Calculated properties

Measurements on VS (hexagonal, P63/mmc) find a density of 4.89 g/cm³ (theoretical density). DFT (r2SCAN) gives VS (Cmcm) an energy above hull of 0.0 meV/atom, a cohesive energy of 5.13 eV/atom and a density of 4.40 g/cm³.
DFT (r2SCAN) gives CaZn2Si4As6 (P3) an energy above competing phases of 274 meV/atom.